Calculated properties

Compound & Space group & Theory & Remark & Result \\
\hline
Ni1 O5 Sn2 & Pm, monoclinic & r2SCAN+U+rVV10 & - & unit cell volume (16 atoms) 184.2 Å³ \\
antiperovskite Mn₃AgN & - & HSE06 & not the ground state & conventional cell volume 67.54 Å³; number of atoms in the cell 5 \\